Calculated properties

Task: estimate the LDA result for fluorite-type lead dioxide.
Answer: volume of the unit cell 145.4 Å³ and number of atoms in the cell 12

Q: What does r2SCAN+D3(BJ)-ATM give for ScRhTe in F-43m?
A: The volume of the unit cell is 244.6 Å³ and the number of formula units Z is 4.

Task: estimate the r2SCAN result for KAu2In in Cmcm.
Answer: volume of the unit cell (16 atoms) 395.8 Å³ and volume per atom 24.74 Å³

Q: What does r2SCAN give for In in C2/m?
A: The volume of the unit cell is 54.00 Å³, the number of atoms in the cell is 2 and the volume per atom is 27.00 Å³.

Q: What does r2SCAN give for double perovskite Sr2MnUO6?
A: The volume of the unit cell (Z = 2) is 282.6 Å³ and the volume per atom is 14.13 Å³.

Q: What does HSE06 give for CaY2Te4 in P2/m?
A: The volume of the unit cell is 243.3 Å³ and the number of formula units Z is 1.

Task: estimate the rev-vdW-DF2 result for intermetallic Rh2Zn in R-3m.
Answer: volume of the unit cell (hexagonal axes, 9 atoms) 124.1 Å³

Q: What does SevenNet-l3i5 (machine-learned potential) give for magnesium ferrite in I4_1/amd (remark: doubtful)?
A: The volume of the unit cell is 312.1 Å³ and the number of atoms in the cell is 28.

Q: What does PBE give for barium chromate(V) in R-3m?
A: The volume of the unit cell (hexagonal axes, Z = 3) is 626.7 Å³ and the volume per atom is 16.07 Å³.

Task: estimate the r2SCAN result for Na2CaSnSTe3 in Cm.
Answer: volume of the unit cell 597.0 Å³, number of formula units Z 2 and volume per atom 37.31 Å³

Task: estimate the HSE06 result for the cesium tin bromide CsSn2Br5 in I4/mcm.
Answer: volume of the unit cell (Z = 4) 1181 Å³

Task: estimate the PBEsol result for the hafnium nickel germanide HfNiGe in P6_3mc.
Answer: volume of the unit cell 91.08 Å³, number of formula units Z 2 and volume per atom 15.18 Å³

Q: What does r2SCAN+rVV10 give for I in Cmcm?
A: The volume of the unit cell is 332.4 Å³ and the number of atoms in the cell is 8.

Task: estimate the r2SCAN+D3(BJ) result for the magnesium antimonide Mg5Sb in Cmmm.
Answer: volume of the unit cell (Z = 2) 263.7 Å³ and volume per atom 21.97 Å³

Task: estimate the PBE result for the tin zinc telluride SnZnTe2 in R-3m.
Answer: volume of the unit cell (hexagonal axes, Z = 3) 343.5 Å³

Q: What does r2SCAN give for rubidium tetrafluoroaluminate in I4/mcm?
A: The volume of the unit cell is 1710 Å³ and the number of formula units Z is 20.

Task: estimate the r2SCAN result for the chromium molybdenum silicide Cr3Mo3Si2 in R-3.
Answer: volume of the unit cell (hexagonal axes, Z = 6) 623.6 Å³ and volume per atom 12.99 Å³

Task: estimate the r2SCAN+rVV10 result for W2Nb2S4Te3Se in Pm.
Answer: volume of the unit cell 263.6 Å³ and number of formula units Z 1

Q: What does r2SCAN give for sodium chlorate in P2_13?
A: The volume of the unit cell (20 atoms) is 279.6 Å³.

Q: What does r2SCAN+U give for the iron aluminum oxide FeAlO3 in R3c?
A: The volume of the unit cell (hexagonal axes, 30 atoms) is 278.4 Å³ and the volume per atom is 9.280 Å³.

Q: What does PET-OMAD-S+D3(BJ) (machine-learned potential) give for MgHg3Ge2Se8 in C2?
A: The volume of the unit cell is 684.1 Å³, the number of formula units Z is 2 and the volume per atom is 24.43 Å³.

Q: What does r2SCAN give for the titanium cobalt carbide Ti2Co6C in Fm-3m?
A: The volume of the unit cell is 379.8 Å³ and the number of formula units Z is 4.

Q: What does r2SCAN give for intermetallic ScAu2Zn in Fm-3m?
A: The volume of the unit cell (Z = 4) is 277.9 Å³.

Q: What does WC give for the barium calcium bismuth oxide Ba2Ca3Bi2O2 in P-4m2?
A: The volume of the unit cell (9 atoms) is 252.3 Å³.

Q: What does mBEEF give for the ruthenium iron zinc carbide RuFe2ZnC in P4/mmm?
A: The volume of the unit cell (Z = 1) is 57.53 Å³.

Task: estimate the SCAN result for α-AgGaO2 in R-3m.
Answer: volume of the unit cell (hexagonal axes, Z = 3) 143.3 Å³

Task: estimate the PBE result for Ga3AsSb2 in I-4m2.
Answer: volume of the unit cell 341.2 Å³ and number of formula units Z 2

Task: estimate the PBE result for intermetallic Sr2Pb3 in P4/mbm.
Answer: volume of the unit cell 357.2 Å³ and number of formula units Z 2

Task: estimate the PBE+D3(BJ) result for the tantalum molybdenum sulfide TaMoS4 in Cm.
Answer: volume of the unit cell (Z = 2) 213.3 Å³

Q: What does HSE06 give for ZnNiGeO4 in Pnma?
A: The volume of the unit cell is 304.9 Å³, the number of atoms in the cell is 28 and the volume per atom is 10.89 Å³.

Task: estimate the PBEsol result for B3 beryllium selenide.
Answer: volume of the unit cell (8 atoms) 134.9 Å³

Task: estimate the PBEsol result for the hafnium nickel aluminum antimonide Hf2Ni2AlSb in I-42d.
Answer: volume of the unit cell 421.8 Å³ and number of atoms in the cell 24